According to rVV10, MgSnGe4O6 (space group Pmm2, orthorhombic) has a volume of the unit cell (12 atoms) of 193.4 Å³. At the MS0 level, ZrGeTe (space group P4/nmm) shows a unit-cell volume of 127.7 Å³, a number of atoms in the cell of 6 and a volume per atom of 21.29 Å³. At the DFT-r2SCAN level, LiPdS (lithium palladium sulfide) (space group P4/nmm, tetragonal) shows a cell volume V of 94.68 Å³, a number of atoms in the cell of 6 and a volume per atom of 15.78 Å³. According to r2SCAN+rVV10, La3TeS2 (space group P-3m1, trigonal) has a conventional cell volume (Z = 1) of 167.3 Å³.